HSE run on Li5CuSe3 in Imm2 finished: unit-cell volume (18 atoms) = 311.2 Å³, volume per atom = 17.29 Å³
r²SCAN+rVV10 run on BiGaHf2Ti4O16 in P2/c finished: cell volume V (Z = 2) = 512.2 Å³
optB88-vdW run on Co2Ga2Se5 in P-3m1 finished: unit cell volume (Z = 1) = 194.2 Å³
r²SCAN+rVV10 run on KLi2Cu3As2 in R-3m finished: unit cell volume (hexagonal axes, Z = 3) = 433.2 Å³
SevenNet-0+D3(BJ) (machine-learned potential) run on ordered Sn0.75Ge0.25S0.25Se1.75 in Pm finished: unit-cell volume (12 atoms) = 293.4 Å³
r²SCANh run on ZrNbO4F in P222_1 finished: volume of the unit cell = 185.2 Å³, number of formula units Z = 2
GGA-PBEsol run on AgSe in F-43m finished: cell volume = 199.3 Å³, number of atoms in the cell = 8
r²SCAN+D3(BJ)-ATM run on SrPtSO6 in P312 finished: unit cell volume = 110.9 Å³, number of atoms in the cell = 9